First-principles data

| formula | symmetry | method | remark | net moment per formula unit [μB] |
|---|---|---|---|---|
| Sc2TiZn6 | P6/mmm | hybrid DFT (HSE06) | - | 1.43 |
| MnTi3N4 | Pm-3m | DFT (r2SCAN) | - | 3.54 |
| Co3CuInBi | P3m1 | N12 | another spin order may be lower | 1.12 |
| irarsite (IrAsS) | P213 | DFT (r2SCAN) | - | 0.00 |
| TaSbO4 | Pnna | DFT (r2SCAN) | - | 0.00 |
| sillenite PbBi12O20 | - | DFT (r2SCAN) | - | 0.00 |
| Nb2Fe | I4/mmm | DFT (PBEsol) | - | 0.69 |
| CdZnSi2As4 | I-4 | DFT (r2SCAN) | - | 0.00 |
| Mn4FeGe3 | P-31m | DFT (r2SCAN) | - | 15.00 |
| B2 NiMn | - | DFT (PBE) | - | 4.36 |
| CeTeCl | P4/nmm | DFT (LDA) | other calculations of this phase find no net moment | 0.98 |
| Rb2NaFe3O6 | I2_12_12_1 | DFT (r2SCAN) | - | 0.00 |
| Ti3WN6 | P4/nmm | DFT (r2SCAN) | - | 0.00 |
| Cu3Pd4O8 | Immm | DFT (r2SCAN) | - | 0.95 |
| B20 CoGe | P213 | DFT (r2SCAN) | the magnetic order is undecided | 0.00 |
| Ca2PbSnTeSe3 | R3m | r²SCAN+rVV10 | - | 0.00 |